Q: What does r2SCAN, quasi-harmonic to first order give for monoclinic TiNb2C3 (#12)?
A: The mean linear thermal expansion at 300 K by r2SCAN is 6.3 10⁻⁶/K, the mean linear thermal expansion from 300 to 1000 K by r2SCAN is 7.57 10⁻⁶/K, the mean Grüneisen parameter at 300 K by r2SCAN is 1.95 and the thermal pressure coefficient at 300 K by r2SCAN is 5.44 MPa/K.